First-principles data

KMn₂AsSe in I4mm, no. 107 | r2SCAN+rVV10 | electron effective mass: 1.41 electron masses
ZnGeN₂ (zinc germanium nitride) in R-3m, no. 166, +2.4% biaxial strain in the (0001) plane | mBJ | electron effective mass: 0.38 electron masses
SrS (strontium sulfide) in Fm-3m, no. 225, on the lattice of BaS | optB88-vdW (remark: doubtful) | electron effective mass: 0.26 electron masses
ceria (CeO2) in Fm-3m, -1.5% biaxial strain in the (001) plane | WC (remark: doubtful) | electron effective mass: 3.14 electron masses
half-Heusler TiPdSn | DFT-LDA | electron effective mass: 0.87 electron masses
BaYCuSe₃ in Cmcm, no. 63 | r2SCAN+rVV10 | electron effective mass: 0.58 electron masses
B₂AsSb in R3m, no. 160, at 8 GPa | DFT (PBEsol) | electron effective mass: 0.30 electron masses
antiperovskite Ca₃NSb, -1% biaxial strain in the (111) plane | r2SCAN meta-GGA | electron effective mass: 0.20 electron masses
rock-salt CaSe in Fm-3m, at 6 GPa | WC+SOC | electron effective mass: 0.33 electron masses
BN (boron nitride) in F-43m, no. 216, +2% biaxial strain in the (001) plane, other dimensions held | BLYP | electron effective mass: 0.41 electron masses
AlBP₂ in P-4m2, no. 115, on the lattice of GaBP2 | r2SCAN meta-GGA (remark: doubtful) | electron effective mass: 0.40 electron masses
Cu2O in Pn-3m, at 16 GPa | TPSS | electron effective mass: 0.97 electron masses; vs measured: Cu2O (cuprite, Pn-3m) at ambient pressure: electron mass = 0.99 m_e (polaron mass, uncorrected)
WMoS₂Se₂ in P-6m2, no. 187 | r2SCAN+D3(BJ) | electron effective mass: 0.59 electron masses
HfSiS₄ in I4₁/amd, no. 141 | BLYP | electron effective mass: 0.36 electron masses
HfAuAl in F-43m, no. 216 | DFT (PBEsol) | electron effective mass: 0.31 electron masses
Na₂AgBi₃S₆ in C2/m, no. 12 | DFT-LDA | electron effective mass: 0.21 electron masses